{"formula": "WRh2Ir", "sg": "Ama2", "xc": "r2SCAN", "unit-cell volume (16 atoms) [Å³]": 226.7, "volume per atom [Å³]": 14.17}
{"formula": "Au2InSi3", "sg": "P-4m2", "xc": "MACE-MPA-0 (machine-learned potential)", "unit-cell volume (Z = 1) [Å³]": 119.3}